Calculated properties

| crystal | space group | system | functional | result |
|---|---|---|---|---|
| Ag-Y compound Ag₅Y | P4/mmm, tetragonal | - | PBEsol | lowest optical-branch frequency at the BZ center (negative for an imaginary mode) 72.84 1/cm |
| CsSn2(AsO4)3 | R-3c | - | r2SCAN | average Bader volume per Cs atom 33.9 Å³; average Bader volume per Sn atom 9.7 Å³; average Bader volume per As atom 7.5 Å³; average Bader volume per O atom 16.5 Å³ |
| rubidium scandium mercury bromide RbScHgBr₆ | P312, trigonal | (112̄0)-oriented surface, 14.1 Å thick film | r²SCAN+D3(BJ) | E_surf 0.2 J m-2 |
| (100) rutile MnF₂ surface | P4₂/mnm, tetragonal | - | r²SCAN+U | E_surf 0.6 J m-2 |